Simulation summary

[hybrid DFT (HSE06)] O24 Ti7 Zr5 (space group Pc): calculated band gap = 4.8 eV
[DFT (r2SCAN)] Ca2Ni4As3P (space group P-4m2): plasma frequency = 3.80 eV, rms Fermi velocity = 3.71 ×10⁵ m/s, resistivity times mean free path = 14.7 ×10⁻¹⁶ Ω m², lowest plasma frequency = 3.14 eV, highest plasma frequency = 4.09 eV, resistivity times mean free path along best axis = 12.8 ×10⁻¹⁶ Ω m²
[DFT (r2SCAN)] Y5Pd4Au (space group P4/mmm): interband ε2 (0.5 eV) = 26, interband ε2 (0.75 eV) = 9.8, interband ε2 (1 eV) = 7.1, interband ε2 (1.25 eV) = 10, interband ε2 (1.5 eV) = 11, interband ε2 (2 eV) = 6.1
[hybrid DFT (HSE06)] Cd1 Hg2 Te6 Zn3 (space group Cm), neutral V_Hg (site 2 of 2), 36-atom supercell, referenced to the pure elements (remark: doubtful: it includes the strain energy of another functional's geometry): defect formation energy = 2.5 eV
[hybrid DFT (HSE06)] β-silicon nitride, H_i-P_Si associate: metastable transition level above valence band (-1/-2) = 4.13 eV, metastable transition level below conduction band (-1/-2) = 1.65 eV
[DFT (LDA)] MnIr5 (space group Cmmm): density of states within about 0.2 eV of the Fermi level = 0.894 states/eV per atom, spin polarisation near the Fermi level = 18.57 %, largest spin moment on one atom = 2.246 μB
[HSE06+SOC] alpha-zinc metaphosphate, holes: highest power factor over relaxation time (300 K) = 18 ×10¹⁰ W/(m K² s), highest power factor over relaxation time (600 K) = 25 ×10¹⁰ W/(m K² s), highest power factor over relaxation time (900 K) = 27 ×10¹⁰ W/(m K² s)
[r2SCAN+rVV10] Cs1 Te2 V1 (space group C2/c): energy of formation = -0.8 eV/atom